{"formula": "Y2Rh3Ge5", "sg": "Ibam", "xc": "r²SCAN", "occupation n_4d per Y atom": 2.1, "occupied Y 4d band center relative to the Fermi level [eV]": -2.75, "occupation n_4d per Rh atom": 8.4, "occupied Rh 4d band center relative to the Fermi level [eV]": -3.09, "occupation n_4s per Ge atom": 1.3, "occupied Ge 4s band center relative to the Fermi level [eV]": -9.21}
{"formula": "monoclinic Ga4 Ru1 Y1", "sg": "P2_1/m, No. 11", "xc": "r²SCAN", "plasma frequency [eV]": 3.53, "square root of the mean-square Fermi velocity [×10⁵ m/s]": 4.87, "figure of merit ρ_0λ [×10⁻¹⁶ Ω m²]": 20.9, "ω_p,min [eV]": 2.93, "maximum plasma frequency [eV]": 4.26, "resistivity × MFP along the best axis [×10⁻¹⁶ Ω m²]": 14.1}
{"formula": "Sr2P7Br", "sg": "P213", "xc": "r²SCAN", "energy above the hull (EAH) [meV per atom]": 0.0, "cohesive energy [eV/atom]": 3.73, "density [g cm⁻³]": 3.24}
{"formula": "orthorhombic Cu5 In1 Th1", "sg": "Pnma, No. 62", "xc": "r²SCAN", "enthalpy of formation [eV/atom]": -0.23}
{"formula": "hexagonal Al3 C6 Zr4", "sg": "P6_3/mmc, No. 194", "xc": "r²SCAN", "dip position in the reflection spectrum [nm]": 730, "R_min at the reflectivity dip [%]": 25}
{"formula": "tetragonal As4 Cu1 Ge2 In1", "sg": "I-4, No. 82", "xc": "HSE06 with spin-orbit coupling", "E_g,dir − E_g (HSE06+SOC) [eV]": 0.00, "HSE06 energy gap without minus with spin-orbit interaction [eV]": 0.08}
{"formula": "orthorhombic OsP2(101)/monoclinic Ga2O3(100) heterojunction", "xc": "r2SCAN+rVV10 with HSE06 band edges", "valence band lineup (OsP2 measured from Ga2O3) [eV]": 3.52, "conduction band lineup (OsP2 measured from Ga2O3) [eV]": 0.726}
{"formula": "orthorhombic C8H12B2N4O5", "sg": "P2_12_12, No. 18", "xc": "r2SCAN+rVV10", "hole mass along the b-axis [m_0]": 1.2, "hole eff. mass (a direction) [m_0]": 3.3, "hole effective mass along c [m_0]": 38}
{"formula": "RbMnPuO6", "sg": "P312", "xc": "HSE", "computed smallest direct gap [eV]": 2.63}
{"formula": "tetragonal Ge1 Hf1 Ni5", "sg": "P4/mmm, No. 123", "xc": "r²SCAN", "occupation n_4p per Ge atom": 3.2, "occupied Ge 4p band center relative to the Fermi level [eV]": -4.48}
{"formula": "monoclinic Br1 H1 O1 Rb2", "sg": "P2_1/m, No. 11", "xc": "HISS", "computed E_g^dir [eV]": 5.642}
{"formula": "tetragonal Al2 Cr1 Ir2 Ni1 Zr2", "sg": "P-4m2, No. 115", "xc": "r²SCAN", "magnetization M [μB/atom]": 0.25}